DFT results

Task: estimate the r2SCAN+rVV10 result for PbCu2SiS4 (Pmn21).
Answer: net magnetization 0.00 μB per atom

Task: estimate the DFT-r2SCAN result for Ho₂IrPt (P4/mmm) (remark: 4f moments left out; the magnetic order is undecided).
Answer: net magnetization 0.00 μB per atom

Task: estimate the DFT-r2SCAN result for Be9B40 (P1).
Answer: net magnetization 0.00 μB per atom

Task: estimate the DFT-r2SCAN result for OsBe (Pm-3m).
Answer: net magnetization 0.00 μB per atom

Q: What does r2SCAN+rVV10 give for Mg2NbN3 (Cc)?
A: The net magnetization is 0.00 μB per atom.

Q: What does DFT-PBEsol give for GdMn₂Na₃O₆ (P-1)?
A: The net magnetization is 0.00 μB per atom.

Task: estimate the r2SCAN+rVV10 result for AsScSr (I4/mmm).
Answer: net magnetization 0.27 μB per atom

Q: What does DFT-r2SCAN give for Cu2Ge3As4 (I-4m2)?
A: The net magnetization is 0.00 μB per atom.